Computed values

Al2TiBr8 in Pnnm by r2SCAN+U+rVV10 → me* 25.00 m0
C18H13BrO2S in P21 by r2SCAN+rVV10 → me* 29.00 m0
CsTl2IF2 in P21/m by r2SCAN+rVV10 → me* 0.78 m0
Ca2YMoO6 in P21/c by r2SCAN+U → me* 1.20 m0
wurtz-kesterite Li2CoSnS4 by r2SCAN → me* 3.30 m0
inverse spinel MgFe2O4 in P4122 by r2SCAN+U → me* 5.90 m0
K2PtSe2 in Cmc21 by LDA → me* 0.58 m0